Calculated properties

With r2SCAN+U, we obtain for BiCrWO6 (P42nm) a vibrational entropy (50 K) of 15.3 J/(mol K), a vibrational entropy (100 K) of 49.5 J/(mol K), a vibrational entropy (200 K) of 122.4 J/(mol K), a vibrational entropy (298 K) of 184.5 J/(mol K), a vibrational entropy (600 K) of 319.5 J/(mol K) and a vibrational entropy (1000 K) of 429.3 J/(mol K).